{"compound": "Ti2W", "space_group": "P-3m1", "method": "r2SCAN+rVV10", "unit cell volume (3 atoms) [Å³]": 48.60, "volume per atom [Å³]": 16.20}
{"compound": "rhombohedral Al3BSb4", "space_group": "#160", "method": "r²SCAN", "unit cell volume (hexagonal axes, 24 atoms) [Å³]": 641.3}